DFT results

formula & space group & functional & result \\
\hline
Al₂RhLi & Fm3̄m & PET-OMAD-S (machine-learned potential) & cell volume V (16 atoms) 213.5 Å³ \\
GaBeSiN₃ & P2₁ & DFT-HSE06 & unit cell volume (Z = 4) 222.7 Å³ \\
SnTl₃Pt₂ & Pn3̄m & DFT-r2SCAN & cell volume 287.4 Å³; number of atoms in the cell 12 \\
GaInSe₂ & P6₃mc & PET-OMat-S+D3(BJ) (machine-learned potential) & unit cell volume 215.7 Å³; number of atoms in the cell 8 \\
langasite TaFe₃Ba₃Si₂O₁₄ & - & r²SCAN+U & unit cell volume (Z = 1) 334.7 Å³ \\
O & I4/mmm & vdW-DF2 & conventional cell volume (4 atoms) 46.17 Å³ \\
MgCoAgIn & P-42m & DFT-PBEsol & cell volume V 257.1 Å³; number of formula units Z 4 \\
MnHgTeO₆ & P312 & r²SCAN+U & cell volume 111.0 Å³; number of formula units Z 1; volume per atom 12.33 Å³ \\